Simulation summary

[r²SCAN] Sc8MnRh7 (space group Pm-3m): calculated density = 6.99 g cm⁻³, signed distance to the hull of all other phases (positive above) = 27 meV atom⁻¹, atomization energy per atom = 5.52 eV/atom, electronic DOS g(EF) = 0.36 per eV per atom
[r²SCAN] amorphous Ti78Ba22 oxide (remark: a learned potential made the glass): εs = 23.041
[GGA-PBEsol] magnetite (Fe₃O₄) (space group Fd3̄m): net magnetization = 0.86 μB per atom [lab value: saturation moment per atom = 0.586 μB (magnetite, 0 K)]
[rev-vdW-DF2] (NO)(SO₃F) (space group R3m): V/N = 15.1 Å³ per atom
[GGA-PBEsol] Ir₄Mn (space group C2/m), at a pressure of 4 GPa: electronic density of states near the Fermi level (within about 0.4 eV) = 0.937 states/eV per atom, maximum local spin moment = 2.139 Bohr magnetons
[r2SCAN+D4] filled skutterudite PrFe₄P₁₂: elastic tensor component C33 = 356 GPa, elastic tensor component C44 = 127 GPa, elastic tensor component C66 = 127 GPa
[HSE] quartz (SiO₂) (space group P3₂21), S_O–Sn_Si center: total magnetic moment in charge state +1 = 1 Bohr magnetons, total magnetic moment in charge state 0 = 0 Bohr magnetons
[r²SCAN] Rh₃Al₅ (space group Cmmm): mean Bader effective charge QB of Rh = -2.84 e, mean Bader effective charge QB of Al = 1.70 e
[r2SCAN+rVV10] Cu3Au-type Ni₃In, ε_[110] = -1%, uniaxial: net magnetization = 0.23 μB per atom
[r2SCAN, from the optical spectrum] Mo12NiSi3 (space group Pmmm): conduction-electron plasma energy = 3.73 eV
[r²SCAN] CsHg₂InTe₄ (space group I222): bulk modulus B = 12 GPa
[r²SCAN] Y₅Co₂Si (space group I4/mcm): density of states at the Fermi level = 0.62 per eV per atom
[r2SCAN+rVV10] ordered CdTe₀.₅Se₀.₅ (space group P4̄m2), at T = 300 K: cubic anharmonicity of the forces at classical thermal amplitudes as a percentage of the harmonic term = 25, percentage contribution of four-phonon processes to the scattering of heat-carrying phonons = 30, wave-like tunneling share of κL in percent = 2
[r²SCAN] ordered Zr₀.₅Ti₀.₅TaGe (space group I4mm): calculated Eg = 0.00 eV
[r²SCAN] HfFe₂P₂ (space group P3̄m1): unscreened Drude plasma energy = 2.74 eV, lowest volume plasmon energy Ep = 8.31 eV, solar absorptivity of the opaque material = 48 %, visible light transmittance of a 10 nm film = 32 %, ⟨ε2^inter⟩ (800–2500 nm) = 33
[DD-RSH-CAM] ordered Cd₀.₅Zn₀.₅S (space group Pna2₁), S_Zn defect: ε(-1/-2) − Ev = 2.60 eV, Ec − ε(-1/-2) = 0.73 eV
[r²SCAN] Ag₄AuSn (space group Amm2): calculated E_gap with SO coupling = 0.00 eV
[GLLB-SC] Ge3SeTe2 (space group P-3m1): calculated Eg = 0.63 eV
[r²SCAN] Ni₃Si₄ (space group C2/m): bulk modulus B = 173 GPa
[r²SCAN] calcite-type SrCO₃(101̄4) surface: E_surf = 0.40 J/m2
[r²SCAN] face-centered cubic Sm (remark: metallic, and in good metals electrons carry most of the heat): ratio of bulk modulus to shear modulus = 1.92, compressional wave velocity = 2.88 km s⁻¹, shear sound velocity = 1.60 km s⁻¹, Debye sound velocity vD = 1.78 km s⁻¹, Debye temperature θD = 164 K, minimum lattice thermal conductivity κ_min = 0.32 W/(m K) [lab value: Sm (R-3m): longitudinal speed of sound = 2.875 km/s (293 K), transverse speed of sound = 1.618 km/s (293 K); Sm (α): Debye temperature = 169 K (from elastic constants, value at 0 K)]
[r²SCAN] Pd₅Te (space group Cmmm): tellurium electric field gradient (Vzz) = 3.59 ×10²¹ V/m², asymmetry parameter of the electric field gradient at Te = 0.44
[r2SCAN with HSE06 band edges] film of crystalline TiVN₂ on ZrO₂, with 7 interfacial O atoms per nm² (remark: a learned potential made the glass; doubtful): Schottky barrier height for holes = 3.97 eV
[HSE] cubic perovskite KMnF₃ (space group Pm3̄m): calculated direct band gap = 5.20 eV